First-principles data

| Crystal | Symmetry | System | Method | Remark | Result |
|---|---|---|---|---|---|
| Sr2Zn15Al2 | R-3m | - | r²SCAN | - | plasma frequency 4.21 eV; rms Fermi velocity 7.50 ×10⁵ m/s; resistivity times mean free path 22.0 ×10⁻¹⁶ Ω m²; lowest plasma frequency 4.15 eV; highest plasma frequency 4.32 eV; resistivity times mean free path along best axis 20.6 ×10⁻¹⁶ Ω m² |
| Zn2ScIn3O8 | R-3m | - | r2SCAN+D3(BJ)-ATM | without LO-TO splitting | highest zone-center phonon frequency 611 cm⁻¹ |
| Zr3RuB7 | Cmcm | - | r²SCAN | - | interband ε2 (0.5 eV) 65; interband ε2 (0.75 eV) 45; interband ε2 (1 eV) 29; interband ε2 (1.25 eV) 23; interband ε2 (1.5 eV) 21; interband ε2 (2 eV) 19 |
| Sc4Sb2AsTe | P2/m | - | r²SCAN | - | interband ε2 (0.5 eV) 4.8; interband ε2 (0.75 eV) 7.1; interband ε2 (1 eV) 9.6; interband ε2 (1.25 eV) 10; interband ε2 (1.5 eV) 11; interband ε2 (2 eV) 11 |
| Sc3RhPt2Ga3 | P-62m | - | r²SCAN | - | nearest neighbours (Rh–Ga) 2.59 Å; nearest neighbours (Pt–Ga) 2.68 Å; nearest neighbours (Sc–Pt) 2.79 Å |
| Sn3PbO8 | Pm | biaxial ε_∥ = -2%, (001) plane | r²SCAN | - | volume 12.2 Å³ per atom |
| Mg3ZnSe4 | P-43m | - | r2SCAN+rVV10 | without LO-TO splitting | highest zone-center phonon frequency 313 cm⁻¹ |
| K6Fe3Br14 | P1 | - | r2SCAN+U+rVV10 | - | electron density of states mass 10 m_e; effective density of conduction states at 300 K 8.2e+20 per cm³; distance to the next conduction band of its spin 0.02 eV; distance to the conduction bottom of the other spin 2.05 eV; hole mass 16 m_e; hole density of states mass 6.3 m_e |